{"compound": "grumiplucite (Bi2HgS4)", "method": "r2SCAN+rVV10", "crystal density [g cm⁻³]": 6.99, "decomposition energy ΔE_d (compound minus competing phases) [meV/atom]": -11, "energy of cohesion [eV atom⁻¹]": 3.00, "experimental value": "density = 7 g/cm³ (grumiplucite, calculated from X-ray cell)"}
{"compound": "LaCrSe3", "space_group": "Pnma", "method": "DFT-r2SCAN", "crystal density [g cm⁻³]": 6.02, "decomposition energy ΔE_d (compound minus competing phases) [meV/atom]": 41, "energy of cohesion [eV atom⁻¹]": 4.56}
{"compound": "trigonal AlBaCdSi2", "space_group": "No. 156", "system": "neutral aluminum monovacancy, 30-atom simulation cell, with respect to the elemental phases", "method": "DFT-PBE", "ΔE_f [eV]": 0.33}
{"compound": "cubic BH4K", "space_group": "No. 216", "method": "DFT-HSE06", "computed energy band gap [eV]": 7.43}
{"compound": "InNbO2Cl2", "space_group": "Amm2", "method": "vdW-DF-cx", "total magnetic moment per atom [μB per atom]": 0.00}
{"compound": "cubic LiNiSiZn", "space_group": "No. 216", "method": "DFT-r2SCAN", "crystal density [g cm⁻³]": 5.70, "decomposition energy ΔE_d (compound minus competing phases) [meV/atom]": 57, "energy of cohesion [eV atom⁻¹]": 3.41, "density of states at the Fermi energy [per eV per atom]": 0.25}
{"compound": "triclinic AgF8Pb", "space_group": "No. 2", "method": "DFT-HSE06", "largest atomic magnetic moment [μB]": 0.46, "magnetic polarization J [T]": 0.00, "energy of the lowest non-ferromagnetic order relative to the ferromagnetic state [meV per magnetic atom]": -2}
{"compound": "orthorhombic As2K2V", "space_group": "No. 72", "method": "DFT-r2SCAN", "crystal density [g cm⁻³]": 3.09, "decomposition energy ΔE_d (compound minus competing phases) [meV/atom]": -77, "energy of cohesion [eV atom⁻¹]": 3.10}
{"compound": "rock-salt BaTe", "space_group": "No. 225", "method": "PET-MAD-S 1.6 (machine-learned potential)", "κ_l,avg (300 K) [W m-1 K-1]": 8.045, "isotopically pure lattice thermal conductivity κ_pure at 300 K, averaged over x, y and z [W m-1 K-1]": 8.263}
{"compound": "L12 Ga3Sc", "space_group": "No. 221", "method": "DFT-r2SCAN", "crystal density [g cm⁻³]": 6.25, "decomposition energy ΔE_d (compound minus competing phases) [meV/atom]": -45, "energy of cohesion [eV atom⁻¹]": 3.65, "density of states at the Fermi energy [per eV per atom]": 0.43}
{"compound": "rhombohedral CsI3Si", "space_group": "No. 160", "method": "an independent-particle absorption spectrum (r2SCAN+rVV10, shifted to HSE06's gap)", "photovoltaic efficiency limit for an absorber thickness of 100 nm [%]": 14.7, "birefringence (λ = 589 nm)": 0.488, "RI at 589 nm": 3.00, "computed absorption onset offset E_onset − E_g [eV]": 0.13}
{"compound": "hexagonal Bi2Gd6Os", "space_group": "No. 189", "method": "r2SCAN+rVV10", "remark": "the magnetic order is undecided", "largest atomic magnetic moment [μB]": 7.49, "magnetic polarization J [T]": 2.16, "absolute DOS spin polarization at E_F [%]": 30, "energy of the lowest non-ferromagnetic order relative to the ferromagnetic state [meV per magnetic atom]": 63}